{"compound": "ordered Hf0.75Ti0.25Cr2", "space_group": "P3m1", "method": "r²SCAN", "Fermi-level density of states g(EF) in the presence of SOC [per eV per atom]": 0.56, "cohesive energy including spin-orbit coupling [eV atom⁻¹]": 4.11}
{"compound": "BiHf4As2P", "space_group": "P-6m2", "method": "r²SCAN", "Fermi-level density of states g(EF) in the presence of SOC [per eV per atom]": 0.21}